Simulation summary

formula	symmetry	theory	real part of the dielectric function at 633 nm	ε″(633 nm)
CaLaSn6	No. 123	r²SCAN	-24	21
Mg14AlSb	No. 187	r²SCAN	-32	19
Sc4HfIn5	No. 123	r²SCAN	5.0	17
La2Pt4CuSi3	No. 115	r²SCAN	0.44	14